{"compound": "Lu3O", "space_group": "P63/mcm", "system": "in the Sc3O lattice", "method": "TM", "DOS within ~0.2 eV of EF [states/eV per atom]": 0.811}
{"compound": "RuSi", "space_group": "Pmmn", "method": "GGA-PBEsol", "DOS within ~0.2 eV of EF [states/eV per atom]": 0.507, "mean Fermi speed [10⁵ m/s]": 3.741}
{"compound": "Ag2Pt(100)", "space_group": "P2/m", "system": "13.8-Å-thick slab", "method": "HISS", "DOS within ~0.2 eV of EF [states/eV per atom]": 0.292}
{"compound": "Al2Pd5(001)", "space_group": "C2/c", "system": "7.1-Å-thick slab", "method": "r2SCAN+SOC", "DOS within ~0.2 eV of EF [states/eV per atom]": 0.359}
{"compound": "As2PtSr", "space_group": "P2/m", "method": "HSE", "DOS within ~0.2 eV of EF [states/eV per atom]": 0.081, "VRH shear modulus G [GPa]": 31.88, "E_Hill [GPa]": 81.89, "Poisson's ratio (Hill)": 0.284, "polycrystalline P-wave velocity [km s⁻¹]": 3.733, "S-wave velocity of the polycrystalline material [km s⁻¹]": 2.049}
{"compound": "Ag4Cd", "space_group": "Immm", "method": "r²SCAN", "DOS within ~0.2 eV of EF [states/eV per atom]": 0.266}
{"compound": "AuNbZr2(110)", "space_group": "P4/mmm", "system": "4.8-Å-thick slab", "method": "GGA-PBEsol", "remark": "doubtful", "DOS within ~0.2 eV of EF [states/eV per atom]": 1.111}
{"compound": "NaCl-type SeZn", "system": "under biaxial strain of +2% in the (001) plane", "method": "r²SCAN", "DOS within ~0.2 eV of EF [states/eV per atom]": 0.280, "mean Fermi speed [10⁵ m/s]": 4.033, "total energy per atom referenced to zero strain [meV atom⁻¹]": 5.797, "mean in-plane normal stress in the tension-positive convention [GPa]": 2.363}
{"compound": "Hf3S5Te", "space_group": "P3m1", "system": "+1.2% biaxial strain in the (0001) plane", "method": "BEEF-vdW", "DOS within ~0.2 eV of EF [states/eV per atom]": 0.224, "total energy per atom referenced to zero strain [meV atom⁻¹]": 2.416, "mean in-plane normal stress in the tension-positive convention [GPa]": 1.417}
{"compound": "C2HfNb", "space_group": "R-3m", "system": "under biaxial strain of +3% in the (11-20) plane", "method": "HSE", "remark": "doubtful: the average over energy may be far from the value at the Fermi level itself, and can even change the other way", "DOS within ~0.2 eV of EF [states/eV per atom]": 0.286}
{"compound": "ZrNb3C2N2", "space_group": "P3m1", "system": "on the lattice of TaNb3C2N2", "method": "GGA-PBEsol", "DOS within ~0.2 eV of EF [states/eV per atom]": 0.589}
{"compound": "B2 AuMg", "system": "under biaxial strain of +1.5% in the (001) plane", "method": "GGA-PBEsol", "DOS within ~0.2 eV of EF [states/eV per atom]": 0.282, "mean Fermi speed [10⁵ m/s]": 13.42, "total energy per atom referenced to zero strain [meV atom⁻¹]": 0.952, "mean in-plane normal stress in the tension-positive convention [GPa]": 0.996}
{"compound": "La3RuSn", "space_group": "Pm-3m", "system": "under 1 GPa pressure", "method": "r²SCAN", "DOS within ~0.2 eV of EF [states/eV per atom]": 0.503}
{"compound": "HfS6TaZr", "system": "isolated sheet", "method": "AM05", "DOS within ~0.2 eV of EF [states/eV per atom]": 0.313}
{"compound": "NbNiSi3", "space_group": "Cmmm", "system": "+1.6% [001] uniaxial strain, lateral dimensions fixed", "method": "LDA", "DOS within ~0.2 eV of EF [states/eV per atom]": 0.506}
{"compound": "Ca2NiRh3", "space_group": "R-3m", "method": "MGGAC", "DOS within ~0.2 eV of EF [states/eV per atom]": 0.747}
{"compound": "Sc5P4Se", "space_group": "Immm", "method": "LDA", "DOS within ~0.2 eV of EF [states/eV per atom]": 0.190}
{"compound": "LaMg3(0001)", "space_group": "P63/mmc", "system": "5.2-Å-thick slab", "method": "r²SCAN", "DOS within ~0.2 eV of EF [states/eV per atom]": 1.042}
{"compound": "BaCd3Te4", "space_group": "P4/mmm", "method": "LDA", "DOS within ~0.2 eV of EF [states/eV per atom]": 0.484}
{"compound": "AgCo2RhSc4", "space_group": "R-3m", "method": "GGA-PBEsol", "DOS within ~0.2 eV of EF [states/eV per atom]": 0.625}
{"compound": "HfZrS3Te", "space_group": "P3m1", "method": "HSE", "DOS within ~0.2 eV of EF [states/eV per atom]": 0.167}
{"compound": "Fe2TaZr", "space_group": "P4/mmm", "method": "HSE", "DOS within ~0.2 eV of EF [states/eV per atom]": 0.600, "spin polarisation in the vicinity of the Fermi level [%]": -31.96, "largest atomic spin magnetic moment [μB]": 2.895}
{"compound": "AuHf4Ir", "space_group": "P4/mmm", "method": "LDA", "DOS within ~0.2 eV of EF [states/eV per atom]": 0.499}
{"compound": "O5Ti4", "space_group": "I4/m", "system": "under biaxial strain of -2% in the (100) plane", "method": "r²SCAN", "DOS within ~0.2 eV of EF [states/eV per atom]": 0.434, "total energy per atom referenced to zero strain [meV atom⁻¹]": 2.997, "mean in-plane normal stress in the tension-positive convention [GPa]": -4.580}
{"compound": "V4MnIr5", "space_group": "P4/mmm", "method": "rMS-RPBEl", "DOS within ~0.2 eV of EF [states/eV per atom]": 1.015, "spin polarisation in the vicinity of the Fermi level [%]": 8.50, "largest atomic spin magnetic moment [μB]": 2.768}
{"compound": "Mg3Sc4Cu", "space_group": "P4/mmm", "system": "(110) surface, 11.5 Å film", "method": "mTASK", "DOS within ~0.2 eV of EF [states/eV per atom]": 0.849}
{"compound": "SrMoS3", "space_group": "Pm-3m", "method": "BEEF-vdW", "DOS within ~0.2 eV of EF [states/eV per atom]": 0.569}
{"compound": "HfMo3Nb2", "space_group": "Amm2", "system": "in the TiNb2Mo3 lattice", "method": "WC", "DOS within ~0.2 eV of EF [states/eV per atom]": 0.876}
{"compound": "Cr2Mo3", "space_group": "P4/mmm", "method": "r²SCAN", "DOS within ~0.2 eV of EF [states/eV per atom]": 0.560}
{"compound": "GeSc(001)", "space_group": "Pnma", "system": "8.1-Å-thick slab", "method": "r2SCAN+SOC", "DOS within ~0.2 eV of EF [states/eV per atom]": 0.828}
{"compound": "ordered Mg0.5Cd0.5Sc", "space_group": "Fm-3m", "system": "in the MgSc2In lattice", "method": "HSE", "DOS within ~0.2 eV of EF [states/eV per atom]": 0.701, "mean Fermi speed [10⁵ m/s]": 3.359}
{"compound": "AlCoCu5", "space_group": "I4mm", "method": "r²SCAN", "DOS within ~0.2 eV of EF [states/eV per atom]": 0.362, "spin polarisation in the vicinity of the Fermi level [%]": -22.91, "largest atomic spin magnetic moment [μB]": 1.872}